- Mo<sub>3</sub>N<sub>2</sub> in R-3m: SevenNet-0 (machine-learned potential) unit cell volume (hexagonal axes, 15 atoms) 171.0 Å³, volume per atom 11.40 Å³
- TiCrMn2Rh12 in I4/mmm: PET-OMat-S (machine-learned potential) unit-cell volume (Z = 2) 434.8 Å³
- Al4Si3O12 in I-42d: HSE unit cell volume 709.1 Å³, number of atoms in the cell 76
- Ta<sub>6</sub>HfMg<sub>3</sub>O<sub>20</sub> in Cmmm: HSE volume of the conventional unit cell (60 atoms) 690.6 Å³, volume per atom 11.51 Å³
- Sr2AuIn3 in Cm: HSE cell volume V (12 atoms) 340.4 Å³
- AcCsCl<sub>4</sub> in P4/mmm: GGA-PBE conventional cell volume 211.1 Å³, number of formula units Z 1
- Mg2AuAlTe4 in I-42m: HSE unit cell volume (16 atoms) 509.1 Å³
- Ni<sub>5</sub>Mn<sub>2</sub>Fe<sub>5</sub> in C2/m: GGA-PBEsol (remark: doubtful) unit cell volume (Z = 2) 255.4 Å³, volume per atom 10.64 Å³
- AlAgSiTe<sub>4</sub> in I-4: r²SCAN volume of the unit cell 435.4 Å³, number of formula units Z 2, volume per atom 31.10 Å³
- InF (indium monofluoride) in I4/mmm: r2SCAN+rVV10 unit cell volume (8 atoms) 181.6 Å³, volume per atom 22.70 Å³
- AgBF<sub>4</sub> (silver tetrafluoroborate) in Cmcm: HSE unit-cell volume (Z = 4) 344.4 Å³
- Nb<sub>3</sub>ON<sub>2</sub> in P4/mmm: MACE-MPA-0 (machine-learned potential) volume of the unit cell 78.12 Å³, number of formula units Z 1